Simulation summary

r²SCAN predicts that the Ag-Sn compound Ag₈Sn (I4/mmm) has a volume of the unit cell (18 atoms) of 322.9 Å³.

r²SCAN gives Hf₆Nb₆SnSi₃ (hafnium niobium tin silicide) (R-3) a unit cell volume (hexagonal axes, 48 atoms) of 887.2 Å³.

GGA-PBE gives fcc Ca (Fm-3m) a unit cell volume of 168.7 Å³ and a number of atoms in the cell of 4.

GGA-PBEsol gives CHo₂N₂O₂ (P-3m1) a volume of the unit cell (7 atoms) of 94.81 Å³.

PET-MAD-S 1.6+D3(BJ) (machine-learned potential) gives C₅H₅FIN (P2₁/m) (remark: doubtful: it relaxed to a cell whose proportions differ from the given one's by over 8%) a conventional cell volume of 352.7 Å³ and a number of formula units Z of 2.

r²SCAN gives the Li-Eu-Bi compound LiEuBi (Pnma) a unit-cell volume (12 atoms) of 331.8 Å³ and a volume per atom of 27.65 Å³.

PET-OMat-S (machine-learned potential) predicts that Ta3W2Nb3 (Imm2) has a volume of the unit cell (16 atoms) of 282.6 Å³.

r2SCAN+rVV10 gives Cs₃RbLi₃Te₃ (cesium rubidium lithium telluride) (P4/nmm) a volume of the conventional unit cell (Z = 2) of 784.4 Å³.

PET-MAD-S 1.6 (machine-learned potential) predicts that AlBN2 (R3m) has a volume of the conventional unit cell (hexagonal axes) of 97.98 Å³ and a number of atoms in the cell of 12.

r²SCAN gives Cu₂GeSeTe₃Zn (Cm) a cell volume of 412.6 Å³ and a number of atoms in the cell of 16.

GGA-PBEsol predicts that Zr15O2 (P-3) has a cell volume V (Z = 1) of 342.4 Å³.

GGA-PBE predicts that HfW2TiO8 (Pmmm) has a conventional cell volume of 140.3 Å³ and a number of atoms in the cell of 12.

r²SCAN predicts that MnZn2 (P4/mmm) (remark: not the ground state; doubtful) has a unit-cell volume (Z = 1) of 52.11 Å³.

vdW-DF-C09 predicts that SrCaAuAs (F-43m) has a unit-cell volume of 397.1 Å³, a number of atoms in the cell of 16 and a volume per atom of 24.82 Å³.

r2SCAN+rVV10 gives BrGaS₄Zn₃ (I-4) a unit cell volume of 1535 Å³ and a number of formula units Z of 8.

vdW-DF-cx gives H₂N₂OSc₂ (P-3m1) a volume of the unit cell of 72.87 Å³ and a number of formula units Z of 1.

PBE+D3(BJ) gives Bi₂O₃ (bismuth oxide) (P-3m1) a unit cell volume of 78.99 Å³ and a number of atoms in the cell of 5.

r²SCAN predicts that Ba₃FeMo₂O₉ (barium iron molybdenum oxide) (P4mm) has a unit cell volume of 199.5 Å³ and a number of atoms in the cell of 15.

r2SCANh predicts that TiO₂ (titanium oxide) (Pnma) has a unit cell volume (Z = 4) of 195.0 Å³ and a volume per atom of 16.25 Å³.

GGA-PBE predicts that Cd₃ZnSe₄ (cadmium zinc selenide) (P3m1) has a conventional cell volume (8 atoms) of 226.1 Å³ and a volume per atom of 28.26 Å³.

r²SCAN gives LaAuGa (P-6m2) a volume of the conventional unit cell (6 atoms) of 141.7 Å³.

r²SCAN gives In2SnGeTe4 (P2/m) a unit cell volume of 238.7 Å³ and a number of atoms in the cell of 8.

r2SCAN+rVV10 gives Ca₂CuSbTe (P6₃/mmc) a volume of the conventional unit cell of 265.1 Å³ and a number of atoms in the cell of 10.

r²SCAN gives the Ba-Ca compound Ba₃Ca₇ (C2/m) a unit-cell volume of 983.0 Å³, a number of formula units Z of 2 and a volume per atom of 49.15 Å³.

r2SCAN+rVV10 gives Ba4Ru2SO7 (C2/m) a conventional cell volume (Z = 2) of 453.3 Å³.

r2SCAN+rVV10 gives BrCsF₂ (R-3m) a unit cell volume (hexagonal axes) of 270.6 Å³ and a number of formula units Z of 3.

GGA-PBE gives PtSb₂ (platinum antimonide) (P-3m1) (remark: doubtful) a cell volume V of 73.45 Å³ and a number of formula units Z of 1.

rev-vdW-DF2 gives WReO₆ (tungsten rhenium oxide) (Pmma) a unit cell volume of 200.7 Å³ and a number of formula units Z of 2.

r²SCAN predicts that BiY2FeO6 (R3) (remark: not the ground state) has a conventional cell volume (hexagonal axes) of 417.8 Å³ and a number of formula units Z of 3.

SevenNet-0 (machine-learned potential) predicts that GeSi₃ (P-4m2) has a cell volume of 84.48 Å³ and a number of atoms in the cell of 4.

GGA-PBEsol predicts that Ba₂MnOS₅Sr (I4mm) has a conventional cell volume (Z = 2) of 460.7 Å³.

GGA-PBEsol predicts that the Co-Fe compound CoFe (P3m1) has a conventional cell volume of 64.40 Å³, a number of atoms in the cell of 6 and a volume per atom of 10.73 Å³.